Simulation summary

Task: estimate the r2SCAN meta-GGA result for Ag3IrCl2F6 in C2/m.
Answer: sizes of spin moments (with spin-orbit coupling, Ir) 0.50 μB

Q: What does r2SCAN with hybrid band edges give for amorphous La0.6Si0.4O1.7 on GaN (remark: a learned potential made the glass)?
A: The hole barrier is 0.787 eV.

Task: estimate the r2SCAN with HSE06 band edges result for interstitial Y in fergusonite YNbO4 in C2/c (in the growth that favours it most) (remark: further charges may be stable).
Answer: formation energy with Fermi level in mid gap 2.13 eV

Q: What does GGA-PBEsol give for Mg2Cd2ZnTe5 in I-4m2?
A: The energy of formation is -0.5 eV/atom.

Q: What does HSE06 + spin-orbit coupling give for an Al₀.₅Ga₀.₅As₀.₆₂₅P₀.₃₇₅/InAlP (68.75% In) heterostructure on GaAs(001)?
A: The electron barrier from the first layer into the second is 0.079 eV, the hole barrier from the first layer into the second is 0.179 eV, the calculated first layer's gap is 1.879 eV and the calculated second layer's gap is 2.137 eV.

Task: estimate the r2SCAN + spin-orbit coupling result for orthorhombic InSiP₃ in Pnma, #62 (remark: The undoped crystal's own electrons and holes change the coefficient by 10 μV/K or more up to 10¹⁸ per cm³ at 300 K, up to 10¹⁹ at 600 K and up to 10²⁰ at 900 K, and the second set's often at heavier doping and lower temperature too. Those values, of which some even have their sign reversed, hang on the gap, and on giving electrons and holes the same relaxation time. r2SCAN usually makes a gap too narrow. HSE06 gives these bands a gap of 0.50 eV).
Answer: undoped Seebeck coefficient (c, 300 K) 214 μV/K, undoped Seebeck coefficient (c, 600 K) 152 μV/K and undoped Seebeck coefficient (c, 900 K) 126 μV/K

Task: estimate the r2SCAN+rVV10 result for orthorhombic Fr₃TlAs₂ in Ibam, #72.
Answer: mean Bader charge (Fr) 0.68 e, mean Bader charge (Tl) 0.26 e and mean Bader charge (As) -1.15 e

Q: What does HSE06 hybrid DFT give for a-Ge₁₈Te₁₁.₅S₇₀.₅ (remark: a learned potential made the glass)?
A: The calculated gap without tail states is 2.65 eV.

Q: What does r2SCAN shifted to the HSE06 gap give for tetragonal K₂CaNb₂O₇ in I4/mmm, #139?
A: The refractive index at 589 nm (across c) is 2.05 and the refractive index at 589 nm (along c) is 2.11.

Q: What does the Bethe-Salpeter equation (on r2SCAN's bands) give for tetragonal Zr₃GeO₈ in I-42m, #121?
A: The binding energy of the lowest singlet exciton by the Bethe-Salpeter equation is 0.750 eV, the separation of the lowest singlet from the first that isn't dark is 0.000 meV and the height of the lowest singlet exciton above the lowest triplet is 42.8 meV.

Task: estimate the HISS+SOC result for trigonal CuYSe₂ in P3m1, #156.
Answer: calculated smallest direct gap 1.705 eV

Task: estimate the r2SCAN with HSE06's shift result for amorphous 52SnO₂·48ZnO (remark: a learned potential made the glass).
Answer: refractive index at 633 nm 2.058

Task: estimate the r2SCAN+U shifted to the HSE06 gap result for NaMoH2F8 in Cccm.
Answer: refractive index at 589 nm (along a) 1.51, refractive index at 589 nm (along b) 1.54 and refractive index at 589 nm (along c) 1.53

Q: What does r2SCAN meta-GGA give for tetragonal Pt₂CoAl in I4/mmm, #139?
A: The net moment is 0.5 μB/atom.

Q: What does r2SCAN+rVV10 give for C2H12N6O6S2Zn in Fdd2?
A: The electrons per atom (filled shells, N 2p) is 4.2, the band centre from the valence band top (filled shells, N 2p) is -5.26 eV, the electrons per atom (filled shells, H 1s) is 0.5, the band centre from the valence band top (filled shells, H 1s) is -7.74 eV, the electrons per atom (filled shells, S 3p) is 2.1 and the band centre from the valence band top (filled shells, S 3p) is -5.03 eV.

Q: What does r2SCAN meta-GGA give for hexagonal YVGe₃ in P6₃/mmc, #194?
A: The mean Bader basin volume (Y) is 15.7 Å³, the mean Bader basin volume (V) is 11.4 Å³ and the mean Bader basin volume (Ge) is 21.8 Å³.